We ran r²SCAN+rVV10 on C14H8AgN3O3 [P-1] and found that its average partial charge on silver by Bader partitioning is 0.66 e, its average partial charge on carbon by Bader partitioning is 0.13 e, its average partial charge on oxygen by Bader partitioning is -0.58 e and its average partial charge on nitrogen by Bader partitioning is -0.55 e.
When As2P3STh6 [C2/m] is calculated with r²SCAN+rVV10, the average partial charge on thorium by Bader partitioning is 1.84 e, the average partial charge on arsenic by Bader partitioning is -1.79 e, the average partial charge on phosphorus by Bader partitioning is -1.96 e and the average partial charge on sulfur by Bader partitioning is -1.58 e.
We ran r²SCAN+rVV10 on AgCuHgGeSe4 [I-4] and found that its average partial charge on silver by Bader partitioning is 0.31 e, its average partial charge on copper by Bader partitioning is 0.43 e, its average partial charge on mercury by Bader partitioning is 0.44 e, its average partial charge on germanium by Bader partitioning is 0.99 e and its average partial charge on selenium by Bader partitioning is -0.54 e.
When C16H28Cl2N4PdS2 [P-1] is calculated with r²SCAN+rVV10, the average partial charge on nitrogen by Bader partitioning is -1.34 e, the average partial charge on hydrogen by Bader partitioning is 0.06 e, the average partial charge on palladium by Bader partitioning is 0.58 e, the average partial charge on carbon by Bader partitioning is 0.27 e, the average partial charge on sulfur by Bader partitioning is -0.06 e and the average partial charge on chlorine by Bader partitioning is -0.58 e.
When Fe4Si6Sr [I-42m] is calculated with r2SCAN, the average partial charge on strontium by Bader partitioning is 1.25 e, the average partial charge on iron by Bader partitioning is -0.40 e and the average partial charge on silicon by Bader partitioning is 0.06 e.
We ran r2SCAN on AuLaPd2 [Pmma] and found that its average partial charge on lanthanum by Bader partitioning is 1.63 e, its average partial charge on palladium by Bader partitioning is -0.41 e and its average partial charge on gold by Bader partitioning is -0.80 e.
When Be4CoGa [F-43m] is calculated with r2SCAN, the average partial charge on cobalt by Bader partitioning is -1.37 e, the average partial charge on beryllium by Bader partitioning is 1.42 e and the average partial charge on gallium by Bader partitioning is -0.24 e.
When C19H14F3N3 [P-1] is calculated with r²SCAN+rVV10, the average partial charge on carbon by Bader partitioning is 0.27 e, the average partial charge on hydrogen by Bader partitioning is 0.06 e, the average partial charge on nitrogen by Bader partitioning is -1.30 e and the average partial charge on fluorine by Bader partitioning is -0.68 e.
We ran r2SCAN on ordered NiIn0.5Ga0.5 [P4/mmm] and found that its average partial charge on nickel by Bader partitioning is -0.34 e, its average partial charge on indium by Bader partitioning is 0.34 e and its average partial charge on gallium by Bader partitioning is 0.34 e.
When Cs4La3NpS8 [R-3m] is calculated with r²SCAN+rVV10, the average partial charge on cesium by Bader partitioning is 0.79 e, the average partial charge on lanthanum by Bader partitioning is 1.92 e, the average partial charge on neptunium by Bader partitioning is 1.91 e and the average partial charge on sulfur by Bader partitioning is -1.35 e.
We ran r2SCAN on AuInTi [P63/mmc] and found that its average partial charge on titanium by Bader partitioning is 1.40 e, its average partial charge on gold by Bader partitioning is -1.51 e and its average partial charge on indium by Bader partitioning is 0.11 e.
When La6MgCu2 [Immm] is calculated with r2SCAN, the average partial charge on lanthanum by Bader partitioning is 0.64 e, the average partial charge on magnesium by Bader partitioning is -0.80 e and the average partial charge on copper by Bader partitioning is -1.51 e.
We ran r2SCAN on Co8NbZr3 [R3m] and found that its average partial charge on zirconium by Bader partitioning is 1.43 e, its average partial charge on niobium by Bader partitioning is 0.79 e and its average partial charge on cobalt by Bader partitioning is -0.63 e.
We ran r2SCAN on AgCuPuS3 [P-1] and found that its average partial charge on silver by Bader partitioning is 0.44 e, its average partial charge on copper by Bader partitioning is 0.55 e, its average partial charge on plutonium by Bader partitioning is 1.87 e and its average partial charge on sulfur by Bader partitioning is -0.95 e.
We ran r2SCAN on LaZn5Al7 [Imm2] and found that its average partial charge on lanthanum by Bader partitioning is 1.27 e, its average partial charge on zinc by Bader partitioning is -0.62 e and its average partial charge on aluminum by Bader partitioning is 0.26 e.
We ran r2SCAN on ordered Sr0.2Ca0.8Mg [P4/mmm] and found that its average partial charge on strontium by Bader partitioning is 1.13 e, its average partial charge on calcium by Bader partitioning is 1.20 e and its average partial charge on magnesium by Bader partitioning is -1.19 e.